Within r²SCAN+rVV10 shifted to the HSE06 gap, Tl2RuBr6 in C2/m, monoclinic is found to have a calculated onset above band gap of 0.20 eV, an onset of direct absorption at 10 per μm of 2.20 eV, a direct absorption at 589 nm of 4.2 per μm and an efficiency of an ideal solar cell 0.5 μm thick by direct absorption of 22.9 %.